Computed values

According to r²SCAN with HSE06 band edges, the $\mathrm{O_{i}}$ defect in wollastonite (calcium metasilicate) [P-1] (growth conditions most conducive to defect formation) has a formation energy with Fermi level at valence band top (charge +2) of 0.75 eV, a formation energy with Fermi level at valence band top (charge +1) of 1.18 eV, a formation energy with Fermi level at valence band top (charge 0) of 2.38 eV, a formation energy with Fermi level at valence band top (charge -1) of 5.94 eV and a formation energy with Fermi level at valence band top (charge -2) of 8.94 eV. At the r²SCAN level, cubic BeCd$_3$Te$_4$ (beryllium cadmium telluride) [P-43m] shows a volume of 31.7 Å³/atom. At the HSE06 level, rhombohedral La$_2$PSe [R-3m] shows a density of states within about 0.2 eV of the Fermi level of 0.329 states/eV per atom and a mean Fermi velocity of 7.212 10⁵ m/s. At the r²SCAN+rVV10 level, amorphous Ge23Se39Te38 (remark: a learned potential made the glass) shows a harmonic heat capacity (500 K) of 0.256 J/(g K) and a harmonic heat capacity (600 K) of 0.257 J/(g K). According to r²SCAN, CuGaAl4Se8 [P-4] has a volume of 23.8 Å³/atom. At the r²SCAN level, cubic Rh$_3$S$_4$ (rhodium sulfide) [Fd-3m] shows a density of 6.15 g/cm³. At the r²SCAN level, tetragonal Fe-Ni-Pt compound Fe$_4$NiPt$_4$ [I4/mmm] shows a calculated band gap with spin-orbit coupling of 0.00 eV. According to EAM (force field), rhombohedral Ta-W compound TaW$_4$ [R-3m] has a volume of 16.2 Å³/atom. At the r²SCAN+rVV10 with HSE06 band edges level, the LaSF(101)/CuInSe$_2$(110) heterojunction, coincidence cell 3 shows a valence offset (film less substrate) of -1.55 eV and a conduction offset (film less substrate) of 0.0630 eV. According to PBEsol, trigonal Y$_2$HfP$_3$ (yttrium hafnium phosphide) [P-3m1] has a density of states within about 0.2 eV of the Fermi level of 0.257 states/eV per atom, a shear modulus (Hill average) of 73.74 GPa, a Young's modulus (Hill average) of 181.0 GPa, an elastic constant C11 of 202.9 GPa, an elastic constant C12 of 53.32 GPa and an elastic constant C13 of 74.93 GPa. According to r²SCAN, cubic LiYPtSi (lithium yttrium platinum silicide) [F-43m] has a lowest optical phonon at the zone centre (negative if imaginary) of 133.1 cm⁻¹. According to r²SCAN, tetragonal RbTlGa$_2$F$_8$ (rubidium thallium gallium fluoride) [I-4] has a mean Bader basin volume (Rb) of 25.2 Å³, a mean Bader basin volume (Tl) of 29.3 Å³, a mean Bader basin volume (Ga) of 8.3 Å³ and a mean Bader basin volume (F) of 16.8 Å³.